Calculated properties

Crystal & System & Functional & Remark & Result \\
\hline
La_Ti substitutional defect at the Si(001)/C49-TiSi2(010) interface & impurity sheet density 0.84×10¹⁴ cm⁻² & r2SCAN & the contact is strongly strained; an idealized interface; this method failed its lab check & segregation energy (from the interior of C49-TiSi2) -3.95 eV \\
substitutional As on the Si site at the ScSi(010)/Si(001) interface & impurity sheet density 0.42×10¹⁴ cm⁻² & r2SCAN & an idealized interface; this method failed its lab check & segregation energy (from the interior of Si) -1.08 eV; segregation energy (from the interior of ScSi) 0.08 eV \\